First-principles data

crystal & method & result \\
\hline
cadmium tin phosphide chalcopyrite & r2SCAN+rVV10 & volume of the conventional unit cell (Z = 4) 403.2 Å³; volume per atom 25.20 Å³ \\
cubic CaAuBi & DFT-PBE & volume of the conventional unit cell (12 atoms) 338.6 Å³ \\